First-principles data

| Compound | Space group | Functional | Result |
|---|---|---|---|
| intermetallic Fe2Pt | C2/m, No. 12 | r2SCAN | electronic density of states at the Fermi level N(E_F) 0.61 per eV per atom |
| rubidium gold sulfide (Rb3AuS2) | R-3c, No. 167 | r²SCAN+rVV10 | average Bader volume of Rb 30.3 Å³; average Bader volume of Au 35.8 Å³; average Bader volume of S 38.5 Å³ |